[PBE] CrIr in Pmma, (011) surface, no spin: work function = 4.8 eV
[LDA] tantalum(IV) carbide, (001) film, thickness ≈ 9 Å, Nb substituted for the outermost Ta: work function = 3.9 eV
[r2SCAN] breithauptite (nickel monoantimonide) in P6_3/mmc, (10-10)-oriented surface, film thickness 6.8 Å: work function = 4.8 eV
[PBE] TiPS in Immm, (103)-oriented surface: work function = 5.0 eV
[LDA] MoSTe in R3m, sheet, 2-layer (remark: doubtful): work function = 6.0 eV
[PBE] Ti2Ag in I4/mmm, (110)-oriented surface, film thickness 12.1 Å: work function = 3.9 eV
[r2SCAN] Ba2PdAu in P2_1/m, (210)-oriented surface: work function = 2.4 eV
[PBEsol] Zr3Cd, (111) film, thickness ≈ 8 Å, Tl substituted for the outermost Cd: work function = 4.1 eV